First-principles data

ZnNdCsTe3 (Cmcm)
functional: r2SCAN+rVV10
Zn quadrupolar coupling constant CQ (absolute value): 8.91 MHz
highest nuclear quadrupole resonance frequency of zinc: 2.57 MHz

Al3Pd2Ba (Cmcm)
functional: r²SCAN
Pd quadrupolar coupling constant CQ (absolute value): 97.6 MHz
highest nuclear quadrupole resonance frequency of palladium: 28.7 MHz

Mg2ZnRuO6 (R3)
functional: r²SCAN
Ru quadrupolar coupling constant CQ (absolute value): 74.7 MHz
highest nuclear quadrupole resonance frequency of ruthenium: 22.4 MHz

Sc8Ni2In (C2/m)
functional: r²SCAN
In quadrupolar coupling constant CQ (absolute value): 38.9 MHz
highest nuclear quadrupole resonance frequency of indium: 6.05 MHz

Zr6MnAl2 (P-62m)
functional: r²SCAN
Al quadrupolar coupling constant CQ (absolute value): 11.5 MHz
highest nuclear quadrupole resonance frequency of aluminum: 3.44 MHz

FeAgGa (P4/nmm)
functional: r²SCAN
Ga quadrupolar coupling constant CQ (absolute value): 3.93 MHz
highest nuclear quadrupole resonance frequency of gallium: 1.97 MHz

VNbS2 (Pnma)
functional: r²SCAN
V quadrupolar coupling constant CQ (absolute value): 4.87 MHz
highest nuclear quadrupole resonance frequency of vanadium: 1.01 MHz

KGeVTe3 (P21/m)
functional: r2SCAN+rVV10
Ge quadrupolar coupling constant CQ (absolute value): 34.5 MHz
highest nuclear quadrupole resonance frequency of germanium: 5.74 MHz
principal component of the electric field gradient at the vanadium site: 3.00 ×10²¹ V/m²
V-site field-gradient asymmetry parameter: 0.56
V quadrupolar coupling constant CQ (absolute value): 3.78 MHz
highest nuclear quadrupole resonance frequency of vanadium: 0.783 MHz

SnRbCsTe3 (P-1)
functional: r2SCAN+rVV10
Rb quadrupolar coupling constant CQ (absolute value): 4.65 MHz
highest nuclear quadrupole resonance frequency of rubidium: 2.47 MHz
principal component of the electric field gradient at the tin site: 10.7 ×10²¹ V/m²
Sn-site field-gradient asymmetry parameter: 0.93

La4NiGa (C2/c)
functional: r²SCAN
Ga quadrupolar coupling constant CQ (absolute value): 21.2 MHz
highest nuclear quadrupole resonance frequency of gallium: 10.7 MHz

Ga3ZnY3Ge2 (P-62m)
functional: r²SCAN
Ge quadrupolar coupling constant CQ (absolute value): 52.0 MHz
highest nuclear quadrupole resonance frequency of germanium: 8.66 MHz

NiSbP2O8 (P21/m)
functional: r2SCAN+U
Sb quadrupolar coupling constant CQ (absolute value): 61.3 MHz
highest nuclear quadrupole resonance frequency of antimony: 18.4 MHz

NbVW4 (P4/mmm)
functional: r²SCAN
V quadrupolar coupling constant CQ (absolute value): 0.401 MHz
highest nuclear quadrupole resonance frequency of vanadium: 0.086 MHz

AlSrLiF6 (P21/c)
functional: r²SCAN
Sr quadrupolar coupling constant CQ (absolute value): 43.6 MHz
highest nuclear quadrupole resonance frequency of strontium: 6.68 MHz
principal component of the electric field gradient at the aluminum site: -0.59 ×10²¹ V/m²
Al-site field-gradient asymmetry parameter: 0.91
Al quadrupolar coupling constant CQ (absolute value): 2.09 MHz
highest nuclear quadrupole resonance frequency of aluminum: 0.561 MHz

NbOBr2Cl (C2)
functional: r2SCAN+rVV10
O quadrupolar coupling constant CQ (absolute value): 1.01 MHz
highest nuclear quadrupole resonance frequency of oxygen: 0.290 MHz
principal component of the electric field gradient at the chlorine site: 7.45 ×10²¹ V/m²
Cl-site field-gradient asymmetry parameter: 0.86
Cl quadrupolar coupling constant CQ (absolute value): 14.7 MHz
highest nuclear quadrupole resonance frequency of chlorine: 8.23 MHz

ZrAg3RbS4 (P-43m)
functional: r2SCAN+rVV10
S quadrupolar coupling constant CQ (absolute value): 10.8 MHz
highest nuclear quadrupole resonance frequency of sulfur: 5.38 MHz